1. orthorhombic UW₃O₁₁ in Pmma: r²SCAN+U cell volume 406.5 Å³, number of formula units Z 2, volume per atom 13.55 Å³
2. tetragonal ordered Cd₀.₅Zn₀.₅S in P-4m2: DFT (r2SCAN) cell volume 89.16 Å³, number of atoms in the cell 4
3. tetragonal ScRhPt₂ in P4/mmm: SevenNet-0 (machine-learned potential) cell volume 63.11 Å³, number of atoms in the cell 4
4. L12 Ni₃In: DFT-PBEsol cell volume 49.92 Å³, number of formula units Z 1
5. trigonal RuAl₅ in P-3m1: DFT (r2SCAN) cell volume (Z = 1) 92.26 Å³
6. CaPt3As2 in Imma: DFT (r2SCAN) cell volume 446.4 Å³, number of atoms in the cell 24
7. cubic PdIn in Pm-3m: DFT (LDA) cell volume (2 atoms) 33.22 Å³
8. trigonal ZnBr₂ (zinc bromide) in P-3m1: DFT (LDA) cell volume (3 atoms) 70.38 Å³, volume per atom 23.46 Å³
9. YSc2GaN4 in I4/mmm: PET-OMat-S (machine-learned potential) cell volume (16 atoms) 193.3 Å³
10. orthorhombic V₂O₅ (vanadium pentoxide) in Cmmm: PET-MAD-S 1.6 (machine-learned potential) cell volume (14 atoms) 158.4 Å³, volume per atom 11.32 Å³
11. triclinic SrRhF₇ in P-1: DFT (r2SCAN) cell volume 273.8 Å³, number of atoms in the cell 18, volume per atom 15.21 Å³
12. tetragonal VNi in P4/nmm: hybrid DFT (HSE06) cell volume (Z = 2) 46.66 Å³